Simulation summary

r2SCAN with HSE06 band edges predicts that As_Ge in rutile GeO2 (space group P42/mnm) (in the growth that favours it most) (remark: further charges may be stable) has a formation energy with the Fermi level at midgap of -0.12 eV.

r2SCAN with HSE06 band edges predicts that Mg_La in LaGaOS2 (space group Pbcm) (in the growth that favours it most) has a formation energy with the Fermi level at midgap of 1.08 eV.

r2SCAN+rVV10 with HSE06 band edges predicts that Te on Hg's site in HgZn2Te3 (space group Cc) (in the growth that favours it most) has a formation energy with the Fermi level at midgap of 1.79 eV.

r2SCAN with HSE06 band edges predicts that V_O in Sc2(SeO3)3 (space group P63/m) (site 12i at 0.17 0.75 0.58, in the growth that favours it most) (remark: further charges may be stable) has a formation energy with the Fermi level at midgap of 1.58 eV.

r2SCAN with HSE06 band edges predicts that N_O in Ta2O3(TeO3)2 (space group P21/c) (site 4e at 0.28 0.07 0.91, in the growth that favours it most) has a formation energy with the Fermi level at midgap of 3.68 eV.

r2SCAN with HSE06 band edges gives Ag_i in Ag4SiO4 (space group P42/n) (in equilibrium with the phases into which the crystal would decompose) a formation energy with the Fermi level at midgap of 1.58 eV.

r2SCAN with HSE06 band edges predicts that Li_Zn in Mg2ZnP2 (space group P3m1) (in the growth that favours it most) has a formation energy with the Fermi level at midgap of 0.26 eV.

r2SCAN+rVV10 with HSE06 band edges predicts that Er_Hg in Cu2HgGeTe2Se2 (space group C2) (in the growth that favours it most) has a formation energy with the Fermi level at midgap of 1.70 eV.